First-principles data

Task: estimate the DFT (r2SCAN) result for ScBe2Si2 (P-3m1).
Answer: mass per unit volume 2.64 g/cm³, atomization energy per atom 4.37 eV atom⁻¹ and DOS(EF) 0.30 per eV per atom

Q: What does the learned potential PET-MAD, at its own relaxed structure and not DFT's give for CdHgPt2 (Pnma)?
A: The MLIP-relaxed volume is 17.39 Å3/atom, the MLIP formation energy (MLIP-relaxed structures) is -0.198 eV atom⁻¹ and the formation energy with respect to competing phases, with relaxations and energies from the same ML interatomic potential is 68 meV/atom.

Q: What does DFT (r2SCAN) give for Zr2Lu2N (P-3m1)?
A: The average volume per atom is 21.0 Å3/atom.

Q: What does PBE0 give for CsCO2F (Cm)?
A: The ΔHf is -1.91 eV atom⁻¹.

Task: estimate the DFT (r2SCAN) result for GdPt6Pb (Fm-3m).
Answer: ΔHf -0.53 eV atom⁻¹

Task: estimate the DFT (r2SCAN) result for MnCuK2F8 (P4/m).
Answer: ΔHf -2.65 eV atom⁻¹

Task: estimate the a calculation of effective masses (r2SCAN on HSE06+D3's structure, without spin-orbit coupling) result for In2LaI5 (Amm2) (remark: or more).
Answer: effective electron mass mn* in the direction of largest mass 50 m0 and mh* along the heaviest direction 50 m0

Q: What does hybrid DFT (HSE06) give for SrIF (P4/nmm)?
A: The calculated minimum direct band gap is 5.53 eV.

Task: estimate the DFT (PBEsol) result for BaCaZr2O6 (Cmmm) (remark: doubtful: it includes the strain energy of another functional's geometry).
Answer: relative total energy (P4/mmm phase taken as zero) -17.18 meV/atom

Task: estimate the DFT (PBEsol) result for GaCaSiH (P3m1) (-1.5% biaxial strain parallel to (0001)).
Answer: frequency of the lowest Γ-point optical mode (negative values denote imaginary frequencies) 165.8 cm⁻¹

Q: What does DFT (r2SCAN) give for AlPt2Y (Fm-3m)?
A: The magnetization M is 0.00 μ_B/atom.

Q: What does DFT (r2SCAN) give for AlSiCN (Pmc2_1)?
A: The mass per unit volume is 3.24 g/cm³, the energy relative to competing phases is 34 meV/atom and the atomization energy per atom is 6.10 eV atom⁻¹.

Q: What does vdW-DF-C09 give for an isolated sheet of Mo2SeTe3 (Pmn2_1) (2-layer slab)?
A: The cleavage energy is 0.48 J/m2.

Task: estimate the r2SCAN+rVV10 result for the (001) surface of BiTh3O5 (P4/nmm).
Answer: surface energy per unit area 0.36 J/m2

Task: estimate the DFT (PBE) result for AuNa2 (I4/mcm).
Answer: mass per unit volume 5.21 g/cm³, energy relative to competing phases -61 meV/atom, atomization energy per atom 2.02 eV atom⁻¹ and DOS(EF) 0.31 per eV per atom

Q: What does r2SCAN+rVV10 give for Li2B5N5(BH4)2 (P1)?
A: The magnetization M is 0.00 μ_B/atom.